{"compound": "C28H26N2Te2", "space_group": "P-1", "method": "r2SCAN+rVV10", "splitting of the top two valence bands [eV]": 0.03}